DFT results

AgGeTeO6 [C2/c], at 600 K; r2SCAN meta-GGA; median phonon group velocity (heat-carrying modes, minimum-κ direction): 1.7 km/s; κ-weighted median phonon lifetime for transport along the least conductive direction: 11 ps